{"formula": "B4P2AsBi", "sg": "Pmm2", "xc": "GGA-PBEsol", "unit cell volume (Z = 1) [Å³]": 111.0, "volume per atom [Å³]": 13.88}
{"formula": "LiGe3N4", "sg": "Pbca", "xc": "r2SCAN+rVV10", "unit cell volume (64 atoms) [Å³]": 746.2}
{"formula": "Zn3Ir2", "sg": "R-3m", "xc": "PET-MAD-S 1.6 (machine-learned potential)", "unit cell volume (hexagonal axes, Z = 3) [Å³]": 206.4}
{"formula": "orthorhombic NiMo2B2", "xc": "r2SCAN meta-GGA", "unit cell volume (10 atoms) [Å³]": 102.1}
{"formula": "Zr2CN", "sg": "R3m", "xc": "BLYP", "unit cell volume (hexagonal axes) [Å³]": 196.9, "number of atoms in the cell": 12, "volume per atom [Å³]": 16.41}
{"formula": "Pb2Sc", "sg": "P2_1/m", "xc": "GGA-PBEsol", "unit cell volume [Å³]": 151.9, "number of atoms in the cell": 6, "volume per atom [Å³]": 25.31}
{"formula": "BiNb6Sb", "sg": "Pm-3", "xc": "rSCAN", "unit cell volume [Å³]": 151.8, "number of atoms in the cell": 8}
{"formula": "SnHfO4", "sg": "Cmmm", "xc": "GGA-PBE", "unit cell volume (12 atoms) [Å³]": 152.9}
{"formula": "BeAuCuPd2", "sg": "P4/nmm", "xc": "r2SCAN meta-GGA", "unit cell volume (Z = 2) [Å³]": 132.3, "volume per atom [Å³]": 13.23}
{"formula": "LaSiTe3", "sg": "P-31m", "xc": "HSE06+D3", "unit cell volume (Z = 2) [Å³]": 372.4, "volume per atom [Å³]": 37.24}
{"formula": "InAl2BP4", "sg": "Amm2", "xc": "BEEF-vdW", "unit cell volume (16 atoms) [Å³]": 316.9, "volume per atom [Å³]": 19.81}
{"formula": "cubic TiCaO3", "sg": "Pm-3m", "xc": "revTPSS", "unit cell volume (Z = 1) [Å³]": 58.32}
{"formula": "SiSn", "sg": "Cm", "xc": "GFN1-xTB (tight binding)", "unit cell volume [Å³]": 321.2, "number of atoms in the cell": 12}
{"formula": "Al5P4As", "sg": "I-4", "xc": "GGA-PBEsol", "unit cell volume [Å³]": 418.6, "number of atoms in the cell": 20}
{"formula": "Zn4TeSe3", "sg": "R3m", "xc": "r2SCAN meta-GGA", "unit cell volume (hexagonal axes, 24 atoms) [Å³]": 579.6}
{"formula": "LiMgPdSn", "sg": "P-42m", "xc": "PET-OMat-S (machine-learned potential)", "unit cell volume [Å³]": 279.6, "number of formula units Z": 4}
{"formula": "Mg2VMoO6", "sg": "R3", "xc": "r2SCAN meta-GGA", "unit cell volume (hexagonal axes) [Å³]": 309.3, "number of atoms in the cell": 30}
{"formula": "Al2RuNb", "sg": "I-4m2", "xc": "GGA-PBEsol", "unit cell volume (8 atoms) [Å³]": 119.6}
{"formula": "Th5P6", "sg": "C2/m", "xc": "r2SCAN meta-GGA", "unit cell volume [Å³]": 610.3, "number of atoms in the cell": 22, "volume per atom [Å³]": 27.74}
{"formula": "Nb2TiSr2Cs2O10", "sg": "Fmm2", "xc": "r2SCAN meta-GGA", "unit cell volume (Z = 4) [Å³]": 1025, "volume per atom [Å³]": 15.08}
{"formula": "HfAgSn2", "sg": "C2", "xc": "r2SCAN meta-GGA", "unit cell volume [Å³]": 3402, "number of atoms in the cell": 160}
{"formula": "SnCd2Se4", "sg": "I-4", "xc": "r2SCAN+rVV10", "unit cell volume (14 atoms) [Å³]": 394.5}
{"formula": "V3Se4", "sg": "P6_3/m", "xc": "GGA-PBEsol", "unit cell volume [Å³]": 255.9, "number of formula units Z": 2}
{"formula": "Hg4As5P3", "sg": "P1", "xc": "PET-OMat-S (machine-learned potential)", "unit cell volume (12 atoms) [Å³]": 327.2}
{"formula": "Bi2Lu2Cs2S", "sg": "I4/mmm", "xc": "PET-OMat-S (machine-learned potential)", "unit cell volume (14 atoms) [Å³]": 540.1}
{"formula": "K2SeS2", "sg": "Cmc21", "xc": "r2SCAN+rVV10", "unit cell volume [Å³]": 541.4, "number of atoms in the cell": 20}
{"formula": "Cd4Rb3CsO2Se4", "sg": "P1", "xc": "r2SCAN meta-GGA", "unit cell volume [Å³]": 393.0, "number of formula units Z": 1}
{"formula": "IrGa3", "sg": "P42/mnm", "xc": "r2SCAN meta-GGA", "unit cell volume [Å³]": 281.0, "number of formula units Z": 4, "volume per atom [Å³]": 17.56}
{"formula": "B1 ZnO", "xc": "rigid-ion Morse (force field)", "unit cell volume [Å³]": 72.43, "number of formula units Z": 4}
{"formula": "InPd4Sc2Y", "sg": "R-3m", "xc": "GGA-PBEsol", "unit cell volume (hexagonal axes) [Å³]": 434.2, "number of atoms in the cell": 24}
{"formula": "LiTaIrIn", "sg": "F-43m", "xc": "r2SCAN meta-GGA", "unit cell volume (16 atoms) [Å³]": 252.6}
{"formula": "CaMnNiP2", "sg": "I-4m2", "xc": "r2SCAN meta-GGA", "unit cell volume (Z = 2) [Å³]": 152.4}